We ran r²SCAN+U on Li2MnV(PO4)2F2 (P-1) and found that its conventional cell volume is 174.4 Å³, its number of atoms in the cell is 16 and its volume per atom is 10.90 Å³.
We ran PBEsol on TaNaO2 (P63/mmc) and found that its conventional cell volume (8 atoms) is 86.61 Å³.
When Al2ZnAgMg (I4mm) is calculated with r2SCAN, the conventional cell volume is 181.4 Å³ and the number of atoms in the cell is 10.
We ran r2SCAN on CaRe2O6 (Pmc21) and found that its conventional cell volume (18 atoms) is 216.0 Å³.
When NiAs-type nickel monotelluride is calculated with PBEsol, the conventional cell volume (4 atoms) is 71.58 Å³.
When Pt2Ge3SeTe4 (Imm2) is calculated with PET-OMat-S (machine-learned potential), the conventional cell volume (Z = 2) is 473.0 Å³ and the volume per atom is 23.65 Å³.
We ran r2SCAN on Mg4CuAu3 (R-3m) and found that its conventional cell volume (hexagonal axes) is 406.8 Å³ and its number of formula units Z is 3.
When RuNi (P4/mmm) is calculated with PBEsol, the conventional cell volume is 23.84 Å³ and the number of atoms in the cell is 2.